DFT results

compound  symmetry  system  method  remark  result
VPt2SSe5  P3m1  -  PBEsol+DMFT  -  electronic heat capacity coefficient γ 44.424 mJ/(mol K²)
Ba$_{2}$CaCrO$_{6}$  Fm-3m, cubic  -  DFT-r2SCAN  -  isochoric heat capacity (50 K) 50 J/(mol K); isochoric heat capacity (100 K) 106 J/(mol K); isochoric heat capacity (200 K) 173 J/(mol K); isochoric heat capacity (298 K) 206 J/(mol K); isochoric heat capacity (600 K) 236 J/(mol K); isochoric heat capacity (1000 K) 244 J/(mol K)
CsMgCo$_{2}$Br$_{8}$  P-1, triclinic  -  r²SCAN+U+rVV10  -  energy above hull 97 meV/atom; states at Fermi level 0.73 per eV per atom; unenhanced Sommerfeld coefficient 20.6 mJ/(mol K²); density 4.27 g/cm³
Y$_{2}$Fe$_{2}$Rh$_{2}$IrB$_{4}$  Fmmm, orthorhombic  -  DFT-r2SCAN  -  energy above hull 65 meV/atom; cohesive energy 6.08 eV/atom; states at Fermi level 0.38 per eV per atom; unenhanced Sommerfeld coefficient 9.8 mJ/(mol K²); density 8.74 g/cm³; formation energy with spin-orbit coupling -0.595 eV/atom
HfNiPtZn  I-4m2  -  DFT-r2SCAN  -  energy above hull 52 meV/atom; cohesive energy 5.24 eV/atom; states at Fermi level 0.31 per eV per atom; unenhanced Sommerfeld coefficient 2.88 mJ/(mol K²); density 13.93 g/cm³; formation energy with spin-orbit coupling -0.691 eV/atom
Co8N  Fm-3m  (111) surface, 4.1 Å film  PBEsol+DMFT  -  electronic heat capacity coefficient γ 239.04 mJ/(mol K²)
NbMnRuGa  F-43m, cubic  -  PBEsol+DMFT  -  electronic heat capacity coefficient γ 24.468 mJ/(mol K²)
Mg2FeRh5B2  P4/mbm  -  DFT-r2SCAN  -  energy above hull 0.0 meV/atom; cohesive energy 5.33 eV/atom; states at Fermi level 0.25 per eV per atom; unenhanced Sommerfeld coefficient 6.0 mJ/(mol K²); density 8.42 g/cm³
Rh$_{3}$Pt$_{5}$  I-4m2, tetragonal  -  DFT-r2SCAN  -  energy above hull 6 meV/atom; cohesive energy 5.61 eV/atom; states at Fermi level 1.60 per eV per atom; unenhanced Sommerfeld coefficient 30.24 mJ/(mol K²); density 18.05 g/cm³; cohesive energy with spin-orbit coupling 5.21 eV/atom
CaRu$_{2}$  Cmcm, orthorhombic  -  DFT-r2SCAN  -  energy above hull 68 meV/atom; cohesive energy 4.82 eV/atom; states at Fermi level 1.03 per eV per atom; unenhanced Sommerfeld coefficient 7.29 mJ/(mol K²); density 7.61 g/cm³
ZnH(OH)  P213  -  r²SCAN, harmonic  -  ratio of the lowest phonon gap's upper edge to its lower (1 if there is no gap) by r2SCAN 1.71; zero-point energy by r2SCAN 149.3 meV per atom; vibrational entropy at 298 K by r2SCAN 64.8 J/(mol K)
amorphous Co45Fe35Al10B10  -  -  DFT-r2SCAN  a learned potential made the glass  vibrational entropy at 300 K 3.18 k_B per atom; zero-point energy 44.1 meV/atom